the Bethe-Salpeter equation (on r2SCAN's bands) predicts that As4O7 [R-3m] (gap: G0W0) has a BSE binding energy of the lowest singlet exciton of 1.412 eV, an energy of the first bright exciton relative to the lowest singlet exciton of 0.000 meV, an energy spacing from the lowest singlet exciton (S1) to the first nondark one of 0.000 meV, a total oscillator strength of the lowest bright exciton of 0.20 per nm³, a polarization-maximized oscillator strength of the lowest bright excitonic transition of 0.3 per nm³ and an exciton singlet–triplet splitting of 423.3 meV.